K₄AgCu₃F₁₂ in Im-3m, #229; r²SCAN; minimum copper–fluorine bond distance d_min 1.86 Å; minimum silver–fluorine bond distance d_min 2.25 Å; minimum potassium–fluorine bond distance d_min 2.91 Å
CaEuH₂Cl₂ in P4mm, #99; r²SCAN; minimum calcium–hydrogen bond distance d_min 2.36 Å; minimum europium–hydrogen bond distance d_min 2.41 Å; minimum calcium–chlorine bond distance d_min 2.96 Å; minimum europium–chlorine bond distance d_min 2.98 Å
Tl₃PaBr₇ in Cm, #8; r2SCAN+rVV10; minimum protactinium–bromine bond distance d_min 2.79 Å; minimum thallium–bromine bond distance d_min 3.08 Å
Zr₃PdPt₂ZnGa₂ in Amm2, #38; r²SCAN; minimum palladium–gallium bond distance d_min 2.57 Å; minimum palladium–zinc bond distance d_min 2.62 Å; minimum platinum–gallium bond distance d_min 2.68 Å; minimum zirconium–platinum bond distance d_min 2.80 Å
NbMnSi in Pnma, #62; r²SCAN; minimum manganese–silicon bond distance d_min 2.37 Å; minimum niobium–silicon bond distance d_min 2.62 Å
Ba₃Sr₃NbO₈ in R-3m, #166; r²SCAN; minimum niobium–oxygen bond distance d_min 2.02 Å; minimum strontium–oxygen bond distance d_min 2.54 Å; minimum barium–oxygen bond distance d_min 2.70 Å
Li₂Sn₃Br₈ in C2/m, #12; r2SCAN+rVV10; minimum lithium–bromine bond distance d_min 2.51 Å; minimum tin–bromine bond distance d_min 2.89 Å
Sr₃Cu₂Zn₂Bi₄ in P-3m1, #164; r2SCAN+rVV10; minimum copper–bismuth bond distance d_min 2.66 Å; minimum zinc–bismuth bond distance d_min 2.77 Å; minimum strontium–bismuth bond distance d_min 3.37 Å
K₂CaP₄O₁₂ in I-4, #82; r²SCAN; minimum phosphorus–oxygen bond distance d_min 1.48 Å; minimum calcium–oxygen bond distance d_min 2.37 Å; minimum potassium–oxygen bond distance d_min 2.73 Å
Pb₃(AsO₄)₂ in P2₁/c, #14; r²SCAN; minimum arsenic–oxygen bond distance d_min 1.68 Å; minimum lead–oxygen bond distance d_min 2.37 Å
Mo2Ru6B in Fm-3m; r²SCAN; minimum ruthenium–boron bond distance d_min 2.03 Å; minimum molybdenum–ruthenium bond distance d_min 2.77 Å
Y₄Ru₃ in I-43m, #217; r²SCAN; minimum yttrium–ruthenium bond distance d_min 2.79 Å
CsScIn2I6 in R3; r2SCAN+rVV10; minimum scandium–iodine bond distance d_min 2.87 Å; minimum indium–iodine bond distance d_min 3.27 Å; minimum cesium–iodine bond distance d_min 3.78 Å
Ra₂NiTe₃O₁₂ in R-3m, #166; r2SCAN+U; minimum tellurium–oxygen bond distance d_min 1.86 Å; minimum nickel–oxygen bond distance d_min 2.05 Å; minimum radium–oxygen bond distance d_min 2.90 Å
TaVMoO₆ in P-31c, #163; r2SCAN+U; minimum tantalum–oxygen bond distance d_min 1.99 Å; minimum vanadium–oxygen bond distance d_min 2.01 Å; minimum molybdenum–oxygen bond distance d_min 2.06 Å
ThPaNi₂As₂ in P-3m1, #164; r²SCAN; minimum nickel–arsenic bond distance d_min 2.34 Å; minimum protactinium–nickel bond distance d_min 2.89 Å; minimum thorium–arsenic bond distance d_min 3.07 Å